Computed values

Q: What does GFN1-xTB (tight binding) give for InGa5P6 in Cm?
A: The volume of the conventional unit cell (Z = 2) is 549.1 Å³ and the volume per atom is 22.88 Å³.